Calculated properties

DFT-r2SCAN predicts that Ti2Pd2Sn (R-3m, no. 166) has a magnetic moment per atom of 0.42 μ_B/atom. DFT-r2SCAN predicts that FeRh4CuAl2 (P4/mmm, no. 123) has a compression modulus of 215 GPa. DFT-r2SCAN gives LaY2Pt9 (R-3m, no. 166) a plasma frequency of 3.08 eV, an RMS Fermi velocity of 2.87 ×10⁵ m/s, a ρ0λ product of 16.5 ×10⁻¹⁶ Ω m², a plasma frequency along the direction where it is lowest of 2.56 eV, a maximum plasma energy ħω_p of 3.32 eV and a product of resistivity and electron mean free path along the most favourable axis of 14.6 ×10⁻¹⁶ Ω m². DFT-r2SCAN predicts that Ca5Al5Sn (P-6m2, no. 187) has a resistivity–mean free path product along the worst axis of 37.0 ×10⁻¹⁶ Ω m². r2SCAN+rVV10 predicts that a (11-20)-oriented Th3BiSb3 surface (R3c, no. 161) has a surface energy of 1.22 J/m^2. DFT-PBEsol predicts that CaScHf3N5 (C2/m, no. 12) has a density ρ of 9.71 g/cm³, a formation energy with respect to competing phases of 25 meV per atom and a N(EF) of 0.19 per eV per atom. r2SCAN+rVV10 shifted to the HSE06 gap gives C14H18O4 (P2_1, no. 4) a direct-transition absorption onset at α = 1 × 10⁴ cm⁻¹ of 4.48 eV, a computed absorption threshold measured from the band-gap energy of 0.11 eV, a direct-transition absorption onset at α = 10 × 10⁴ cm⁻¹ of 5.45 eV, a direct absorption coefficient at 589 nm of 0.00 per μm and an ideal solar cell efficiency for a 0.5 μm thick absorber with direct absorption only of 0.0 %. DFT-HSE06 gives Cs2Cu3ZrF12 (P2_1/m, no. 11) a computed band gap Eg of 4.14 eV. r2SCAN+U predicts that Ba2BiCu3O6 (P4/mmm, no. 123) has a magnetic moment per atom of 0.00 μ_B/atom. r2SCAN+rVV10 gives ordered Cs1.5Na0.5AuAs (Pm, no. 6) an energy above the convex hull of 51 meV per atom, a cohesive energy (E_coh) of 2.71 eV atom⁻¹, a density ρ of 6.02 g/cm³ and a spin-orbit-corrected formation energy per atom of -0.551 eV atom⁻¹. DFT-r2SCAN predicts that ZnInGaSe2S2 (C2, no. 5) (evaluated at temperature T = 600 K) has a lattice heat conductivity of 3.7 W/(m K), a monoisotopic lattice thermal conductivity of 3.7 W/(m K), a lattice thermal conductivity of a polycrystal with 100 nm grains of 2.2 W/(m K), a phonon thermal diffusivity of 2.2 mm²/s, an isochoric heat capacity per unit volume of 1.66 MJ/(m³ K) and a Cv-weighted anharmonic phonon linewidth as % of frequency of 3.0. DFT-r2SCAN gives Sr2Pt3O9 (I23, no. 197) (remark: may be too low, without LO-TO splitting) a largest phonon frequency in the Brillouin zone of 669 1/cm. DFT (LDA) predicts that Pb2RuTaO6 (P4/mmm, no. 123) (external pressure of 5 GPa) (remark: doubtful: the smearing may have much effect on the result) has a magnetic moment per atom of 0.00 μ_B/atom. PET-OMAD-S (machine-learned potential) gives AgCuSc2S4 (I-42m, no. 121) a c44 of 13.76 GPa, a frequency of the highest optical mode at Γ in the computed cell of 348.4 1/cm, a Voigt-Reuss-Hill Poisson ratio ν_VRH of 0.418, a speed of sound (longitudinal, polycrystalline) of 4.813 km/s, a transverse wave speed cT in a polycrystalline solid of 1.809 km/s and a Debye temperature ΘD from the average sound velocity of 219.6 K. DFT-r2SCAN gives Sc4NiPt5 (C2/m) a number of electrons in occupied 3d states per Sc atom of 1.8, an occupied Sc 3d band centre relative to EF of -2.76 eV, a number of electrons in occupied 3d states per Ni atom of 8.9, an occupied Ni 3d band centre relative to EF of -1.50 eV, a number of electrons in occupied 5d states per Pt atom of 9.0 and an occupied Pt 5d band centre relative to EF of -3.62 eV. DFT-r2SCAN predicts that B-type scandium(III) oxide has a single-crystal elastic constant C11 of 249 GPa, a single-crystal elastic constant C12 of 142 GPa, a single-crystal elastic constant C13 of 132 GPa, a single-crystal elastic constant C22 of 341 GPa, a single-crystal elastic constant C23 of 103 GPa and a single-crystal elastic constant C33 of 376 GPa. MACE-MPA-0 (machine-learned potential) predicts that Cr6GaGe (Pm-3, no. 200) ((001)-plane biaxial strain: +1.2%) has a strain energy of 4.746 meV per atom and a mean in-plane stress σ∥ (positive = tensile) of 5.145 GPa. DFT-r2SCAN predicts that YVSn (P4/nmm) has an absolute local spin moment on V including SOC of 2.19 Bohr magnetons. DFT-r2SCAN gives BaAuAl (P2_13, no. 198) a shear modulus of 19.6 GPa, a Young's modulus of elasticity of 52.2 GPa, a lateral contraction ratio ν of 0.33, a density ρ of 6.98 g/cm³, a bulk modulus B of 50.6 GPa and a universal anisotropy index A^U of 0.14. rSCAN gives ordered In0.4Ga0.6P0.8Sb0.2 (Cm, no. 8) (remark: doubtful: it includes the strain energy of another functional's geometry) a formation energy per atom of -0.38 eV atom⁻¹. HLE17 predicts that YLuCl2Br4 (C2, no. 5) has a reciprocal of the direction-averaged inverse hole effective mass of 1.871 mₑ. PET-OMat-S (machine-learned potential) gives Mg4RhPd2Ag (R-3m, no. 166) ((0001)-plane biaxial strain: +1%) a strain energy of 1.811 meV per atom and a mean in-plane stress σ∥ (positive = tensile) of 1.756 GPa. DFT-r2SCAN predicts that Sr3Sc2Si3O12 (Ia-3d, no. 230) has an electron band mass of 0.86 mₑ. DFT-r2SCAN gives NiPtAl2 (P4/mmm, no. 123) a DOS at the Fermi level (SOC included) of 0.36 per eV per atom and a cohesion energy calculated with SO coupling of 5.04 eV atom⁻¹. r2SCAN+rVV10 gives C8H6O6Pb (P-1) a compression modulus of 33 GPa. r2SCAN with HSE06 band edges predicts that V_Sc in ordered Sc0.25Al0.75N (Cm, no. 8) (at the chemical potential limit most favorable to the defect) (remark: further charges may be stable) has a defect formation energy at mid-gap of 5.66 eV. r2SCAN+rVV10 gives half-Heusler CePdBi an absolute local spin moment on Ce including SOC of 0.97 Bohr magnetons. DFT-r2SCAN predicts that Ba2AgC (Cmce, no. 64) has a density ρ of 5.05 g/cm³, a formation energy with respect to competing phases of 12 meV per atom, a cohesive energy (E_coh) of 3.82 eV atom⁻¹ and a N(EF) of 0.56 per eV per atom. When CaGeO3 (triclinic, P-1) is measured, the formation enthalpy is -1285.3 kJ/mol (298 K). DFT-r2SCAN gives calcium metagermanate perovskite (Pnma, no. 62) a formation energy per atom of -2.47 eV atom⁻¹. r2SCAN+rVV10 predicts that Au_Cu in La2Ni3CuAs4 (P-4m2, no. 115) (1 in every 4 substituted) has a mean density of states in a window of roughly ±0.4 eV centred on EF of 0.384 states/eV per atom. DFT-r2SCAN gives ScNiC2 (P4/nmm) an interband contribution to ε2 at 3 eV of 11 and an interband contribution to ε2 at 5 eV of 6.0. r2SCAN with spin–orbit coupling gives HgC2NH2I2 (P-1, no. 2) a spin-splitting energy ΔE (VB) of 0.00 meV, a coefficient α of the SOC-induced valence-band spin splitting of 0.00 eV Å, a spin splitting of the conduction band of 0.00 meV and a k-linear conduction-band spin-splitting coefficient of 0.00 eV Å.